Crystal  Symmetry  Case  Functional  Result  lab value
CrVO3  P1, #1  -  r2SCAN+U  C24 1.5 GPa; C25 -0.1 GPa; C26 -0.6 GPa; C34 9.2 GPa; C35 4.5 GPa; C36 4.1 GPa  -
Mn2HfO6  P-31m  (0001) surface  r2SCAN  surface energy σ 1.63 J/m2  -
magnesium titanate perovskite  Pnma, #62  -  r2SCAN  formation energy -3.16 eV atom⁻¹  MgTiO3 (geikielite, rhombohedral, R-3): formation enthalpy -1573 kJ/mol, or -3.2601 eV/atom (298 K)
TiV2Se4  Fdd2, #43  -  r2SCAN  V quadrupolar coupling constant CQ (absolute value) 2.01 MHz; highest ν_NQR(V) 0.405 MHz  -